CsCl-type CaHg (Pm-3m)
functional: optB88-vdW
mean density of states in a window of roughly ±0.2 eV centred on EF: 0.620 states/eV per atom
mean Fermi velocity ⟨vF⟩: 7.278 10⁵ m/s